TiMo2 (space group I4/mmm) was studied in DFT (PBEsol), where its unit-cell parameter a equals 3.112 Å, its unit-cell parameter c equals 9.495 Å, its density ρ equals 8.661 g cm⁻³ and its average distance from each atom to its closest neighbor equals 2.678 Å.
Within HSE06@PBE, HgZn2SSe2 (space group No. 119) is found to have a computed direct gap Eg,dir of 1.379 eV.